Calculated properties

We ran r2SCAN+D3(BJ)-ATM on CaS4Sr3 (P4/mmm, #123) and found that its hole conductivity effective mass (directional harmonic mean) is 0.555 mₑ.
We ran r2SCAN+D4 on Ba4O3F2 (C2/m) (remark: doubtful) and found that its hole conductivity effective mass (directional harmonic mean) is 3.436 mₑ.
We ran r2SCAN+rVV10 on PtS8Se2Sn4 (P3m1, #156) and found that its hole conductivity effective mass (directional harmonic mean) is 1.542 mₑ.
When Sc3GaAl2N6 (Cm) (-1.6% uniaxial strain along [001]) is calculated with DFT (PBEsol), the hole conductivity effective mass (directional harmonic mean) is 0.560 mₑ, the energy difference ΔE with respect to the unstrained lattice is 2.458 meV/atom and the tension-positive uniaxial stress is -3.924 GPa.
We ran TASK on Rb3KSe2 (P-4m2) (remark: doubtful) and found that its hole conductivity effective mass (directional harmonic mean) is 3.295 mₑ.
When CdCu2S2Se2Si (Fmm2, #42) is calculated with DFT (PBEsol), the hole conductivity effective mass (directional harmonic mean) is 0.386 mₑ, the Voigt–Reuss–Hill shear modulus is 27.69 GPa, the Hill-averaged Young's modulus is 74.17 GPa, the νH is 0.339 and the polycrystalline longitudinal sound velocity is 4.757 km/s.
We ran DFT-LDA on Ga2MgN4Sn (I-42m, #121) and found that its hole conductivity effective mass (directional harmonic mean) is 0.371 mₑ.
We ran r2SCAN+D3(BJ) on C6H5FN2 (P-1, #2) (remark: doubtful) and found that its hole conductivity effective mass (directional harmonic mean) is 4.395 mₑ.
When La4SeS3Cl4 (Pm) is calculated with HISS+SOC, the hole conductivity effective mass (directional harmonic mean) is 0.742 mₑ and the E_mix (ref. LaSeCl and LaSCl, both Pnma) is 3.721 meV/atom.
When As2Bi4S3 (P-3m1, #164) is calculated with rVV10, the hole conductivity effective mass (directional harmonic mean) is 0.210 mₑ, the Voigt–Reuss–Hill shear modulus is 27.59 GPa, the Hill-averaged Young's modulus is 68.65 GPa, the elastic constant C11 is 100.2 GPa and the elastic constant C12 is 27.59 GPa.
When AsK3S4 (I-42m, #121) is calculated with TASK (remark: doubtful), the hole conductivity effective mass (directional harmonic mean) is 7.324 mₑ.
We ran r2SCAN meta-GGA on O9Pb3SnTiZr (Cm, #8) (-1.5% biaxial strain in the (010) plane) and found that its hole conductivity effective mass (directional harmonic mean) is 0.695 mₑ, its energy difference ΔE with respect to the unstrained lattice is 4.764 meV/atom and its direction-averaged in-plane stress σip (positive for tension) is -3.563 GPa.
When AlAs5B4 (Imm2, #44) is calculated with r2SCAN meta-GGA (remark: doubtful), the hole conductivity effective mass (directional harmonic mean) is 0.268 mₑ.
We ran DFT-LDA on MgSe2Zn (P3m1, #156) and found that its hole conductivity effective mass (directional harmonic mean) is 0.335 mₑ and its relative energy E_rel (reference: P-4m2 structure) is 4.39 meV/atom.
We ran HSE06+D3(BJ) on C17H22B10 (P-1, #2) (at 4 GPa) (remark: doubtful) and found that its hole conductivity effective mass (directional harmonic mean) is 2.436 mₑ.
When Cd2SeTe3Zn2 (R3m, #160) (2 + 2 superlattice) is calculated with PBEsol+U, the hole conductivity effective mass (directional harmonic mean) is 0.182 mₑ.
When Cl6HfKRb (I-4, #82) is calculated with DFT-LDA (remark: doubtful), the hole conductivity effective mass (directional harmonic mean) is 2.093 mₑ.
We ran DFT (PBEsol) on AlBa2GaH2Sn2 (P3m1, #156) (+2.25% uniaxial strain along [0001]) and found that its hole conductivity effective mass (directional harmonic mean) is 0.147 mₑ, its energy difference ΔE with respect to the unstrained lattice is 1.332 meV/atom and its tension-positive uniaxial stress is 0.921 GPa.
We ran revTPSS on Br3ClGeNa2 (Amm2, #38) and found that its hole conductivity effective mass (directional harmonic mean) is 1.495 mₑ.
We ran DFT-LDA on Cs4HfO4 (C2/m, #12) (remark: doubtful) and found that its hole conductivity effective mass (directional harmonic mean) is 4.308 mₑ.
We ran r2SCAN+rVV10 on CuFrS (Cmcm, #63) (remark: doubtful) and found that its hole conductivity effective mass (directional harmonic mean) is 0.548 mₑ.
When C6Si5Sn (R3, #146) (-2% uniaxial strain along [0001]) is calculated with DFT-LDA, the hole conductivity effective mass (directional harmonic mean) is 0.721 mₑ.
We ran vdW-DF-cx on Cd4Se3Te (Cm, #8) (+2.4% biaxial strain in the (100) plane, other dimensions held) and found that its hole conductivity effective mass (directional harmonic mean) is 0.170 mₑ, its energy difference ΔE with respect to the unstrained lattice is 11.33 meV/atom and its direction-averaged in-plane stress σip (positive for tension) is 2.405 GPa.
When AsClS (P3m1, #156) is calculated with r2SCAN+D3(BJ), the hole conductivity effective mass (directional harmonic mean) is 0.959 mₑ.